At the r²SCAN level, Ca6Ge2ON (Fm-3m, cubic) shows a total magnetic moment per atom of 0.00 μB/atom.

At the r2SCAN+rVV10 level, SnIn4Se7 (Pmn21, orthorhombic) shows a heat of formation of -0.61 eV/atom.

At the DD-RSH-CAM level, Al on Ge's site in zinc-blende GeSi (F-43m) shows an ε(-1/0) − Ev of 0.03 eV and an Ec − ε(-1/0) of 0.97 eV.

At the r²SCAN level, beta-HgS (F-43m) (+3% biaxial strain in the (001) plane) shows a lowest zone-center optical phonon frequency (negative if imaginary) of 135.1 cm^-1.

According to r²SCAN, Fe2LaGeP (I4mm, tetragonal) has a heat of formation of -0.66 eV/atom.

At the r2SCAN+rVV10 level, SO3 (P21/c, monoclinic) shows an average frequency weighted by the S partial VDOS of 638 cm^-1 and an average frequency weighted by the O partial VDOS of 523 cm^-1.

At the r2SCAN+U level, TaNpKO6 (Imma, orthorhombic) shows a mean Bader basin volume V_Bader of K of 24.5 Å^3, a mean Bader basin volume V_Bader of Np of 14.0 Å^3, a mean Bader basin volume V_Bader of Ta of 9.0 Å^3 and a mean Bader basin volume V_Bader of O of 16.6 Å^3.

At the r²SCAN level, IrVSi (Pnma, orthorhombic) shows a plasma frequency of 0.52 eV, an rms band velocity at the Fermi level of 1.67 ×10⁵ m/s, a resistivity–mean free path product (ρλ) of 333 ×10⁻¹⁶ Ω m², a minimum plasma frequency of 0.51 eV, a max. plasma freq. of 0.54 eV and a product of resistivity and electron mean free path along the most favourable axis of 319 ×10⁻¹⁶ Ω m².

At the r²SCAN level, CrRh3 (Pm-3m) shows a shear modulus of 142 GPa, a Young's modulus of 357 GPa, a Poisson's coefficient ν of 0.25, a ρ of 11.1 g/cm3, an inverse volume compressibility of 241 GPa and a universal anisotropy of 0.44.

According to SevenNet-l3i5 (machine-learned potential), Co2FeAl (Fm-3m) (-2.4% uniaxial strain along [001]) (remark: without LO-TO splitting) has a maximum zone-center phonon frequency (no LO-TO splitting) of 281 cm^-1.

According to HSE, VK2O2S (Cmcm, orthorhombic) has a calculated band gap of 2.41 eV.

According to r²SCAN, GaAuHf (F-43m, cubic) has a F_vib including zero-point energy at 50 K of 25 meV per atom, a F_vib including zero-point energy at 100 K of 20 meV per atom, a F_vib including zero-point energy at 200 K of -2 meV per atom, a F_vib including zero-point energy at 298 K of -36 meV per atom, a F_vib including zero-point energy at 600 K of -183 meV per atom and a F_vib including zero-point energy at 1000 K of -437 meV per atom.

At the r²SCAN level, KTbC2O6 (C2/c, monoclinic) shows a C–O nearest-neighbor distance of 1.27 angstrom, a Tb–O nearest-neighbor distance of 2.29 angstrom and a K–O nearest-neighbor distance of 2.79 angstrom.

According to HSE, the (11-1) surface plane of ordered BeGeAs1.5P0.5 (C2, monoclinic) (As-terminated, with BeGe beneath, from the bulk band edges) has an E_vac − E_VBM of 5.36 eV.

At the DD-RSH-CAM level, interstitial Zn in B-Ta2O5 (C2/c) (remark: further charges may be stable) shows an ε(+1/+2) − Ev of 4.95 eV and an Ec − ε(+1/+2) of 0.76 eV.

At the r2SCAN+U level, ScNiBi2O6 (Pc, monoclinic) shows an energy above the convex hull of 85 meV per atom, a ρ of 8.24 g/cm3 and a spin-orbit-corrected formation energy per atom of -1.763 eV/atom.